crystal	space group	method	conventional cell volume (Z = 2) [Å³]	volume per atom [Å³]
GeSi3C3Sn	P3m1	GFN1-xTB (tight binding)	226.5	14.15